Fe2TlTe3 (Cmcm), spins up-down-up-down / hybrid DFT (HSE06) / largest spin moment on one atom 3.095 μB
Si(110) with a C₄₉-TiSi₂ overlayer, with segregated Sr / DFT (r2SCAN) / interface energy 1.14 J/m²
C₁₉H₁₅FO₂ (P1̄) / r²SCAN+rVV10 / mean electron effective mass 41.00 electron masses
MoCo₃Ga₂ (P4/mmm) / DFT (r2SCAN) / elastic constant (C11) 271 GPa / elastic constant (C12) 85.0 GPa / elastic constant (C13) 150 GPa / elastic constant (C33) 253 GPa / elastic constant (C44) 142 GPa / elastic constant (C66) 113 GPa